Simulation summary

## ordered Ga0.8125Al0.1875 (P1)
DFT (r2SCAN) results
energy above hull: 94 meV/atom
cohesive energy: 2.89 eV/atom
states at Fermi level: 0.33 per eV per atom
unenhanced Sommerfeld coefficient: 0.77 mJ/(mol K²)
density: 5.77 g/cm³

## BaCa2EuSb2O (I4mm)
r²SCAN+rVV10 results
energy above hull: 7 meV/atom
cohesive energy: 4.40 eV/atom
states at Fermi level: 0.06 per eV per atom
unenhanced Sommerfeld coefficient: 1.05 mJ/(mol K²)
density: 5.24 g/cm³
formation energy with spin-orbit coupling: -1.901 eV/atom